DFT results

RuNbAs (F-43m) by PET-OMAD-S (machine-learned potential) => conventional cell volume 205.9 Å³, number of atoms in the cell 12
Pt8Sc4YLa3 (I4/mmm) by r²SCAN => conventional cell volume 657.6 Å³, number of atoms in the cell 32
palmierite-type V2Ba3O8 by LAK => unit-cell volume (hexagonal axes) 635.7 Å³, number of formula units Z 3
W5Mo3 (I-4m2) by PET-OMAD-S (machine-learned potential) => unit cell volume 249.1 Å³, number of formula units Z 2
CrHfZr4N6 (C2/m) by PET-OMat-S (machine-learned potential) => conventional cell volume 310.9 Å³, number of atoms in the cell 24, volume per atom 12.95 Å³
TaCl3 (C2/m) by r²SCAN => unit cell volume 389.9 Å³, number of atoms in the cell 16, volume per atom 24.37 Å³
IrRuTaMg (F-43m) by r²SCAN => cell volume V 242.7 Å³, number of formula units Z 4
TaSbSe5 (I4mm) by GGA-PBEsol => unit cell volume 624.7 Å³, number of atoms in the cell 14
NaS (Immm) by GGA-PBEsol => cell volume V (8 atoms) 183.8 Å³
Sc2TiRu3Si3 (Amm2) by mBEEF => unit cell volume 266.2 Å³, number of atoms in the cell 18, volume per atom 14.79 Å³
SnNiAu2 (R3m) by GGA-PBEsol => unit cell volume (hexagonal axes) 215.2 Å³, number of formula units Z 3, volume per atom 17.94 Å³
YAl2 (I41/amd) by PET-OMat-S (machine-learned potential) => cell volume 244.4 Å³, number of atoms in the cell 12
InPd3Sr2 (R-3m) by HSEsol => cell volume V (hexagonal axes) 383.8 Å³, number of formula units Z 3
DySbOS2 (Pmn21) by r²SCAN => unit cell volume (10 atoms) 209.3 Å³
SnVS4 (P3m1) by PBE+D3(BJ) => volume of the unit cell (6 atoms) 119.4 Å³, volume per atom 19.89 Å³
PtCoNiSi6 (I4mm) by PET-OMat-S (machine-learned potential) => unit-cell volume (Z = 2) 253.0 Å³
InRh2Ti (Fm-3m) by SG4 => volume of the conventional unit cell (16 atoms) 244.6 Å³
P2Se5 (P21/c) by r²SCAN+rVV10 => unit cell volume (Z = 4) 749.3 Å³
HgIn4Te3 (P-3m1) by r²SCAN+rVV10 => conventional cell volume (Z = 1) 275.4 Å³
La3P2Se (C2/m) by HSE => unit cell volume (Z = 2) 333.5 Å³
NiCa2Si2O7 (P-421m) by PBE+U => conventional cell volume 313.9 Å³, number of atoms in the cell 24, volume per atom 13.08 Å³
C22H24Se4 (P-1) by r²SCAN+rVV10 => unit cell volume 1034 Å³, number of formula units Z 2
CdZnGe2O6 (R-3) by r²SCAN => volume of the unit cell (hexagonal axes) 635.4 Å³, number of formula units Z 6
Pd2IrCo2Si5 (P4mm) by MACE-MPA-0 (machine-learned potential) (remark: doubtful: it relaxed to a cell whose proportions differ from the given one's by over 8%) => cell volume (Z = 1) 125.2 Å³
YSbTe (P4/nmm) by r²SCAN => unit cell volume (6 atoms) 169.9 Å³
Al4BSb5 (R3m) by r²SCAN => unit-cell volume (hexagonal axes) 818.8 Å³, number of formula units Z 3, volume per atom 27.29 Å³
TiNi7 (P-6m2) by GGA-PBEsol => unit cell volume (Z = 1) 86.62 Å³
Al2Ba4O7 (R-3m) by GGA-PBE => cell volume (hexagonal axes) 822.1 Å³, number of formula units Z 3, volume per atom 21.08 Å³
CaOF (C2/m) by r²SCAN => conventional cell volume 156.7 Å³, number of formula units Z 4
LiClO4·H2O (P1) by r²SCAN+rVV10 => volume of the conventional unit cell 106.7 Å³, number of atoms in the cell 9
Zn4S3Se (Pm) by GGA-PBEsol => unit cell volume 160.1 Å³, number of formula units Z 1
SnZrHf (I4mm) by r²SCAN+SOC => cell volume V 132.4 Å³, number of atoms in the cell 6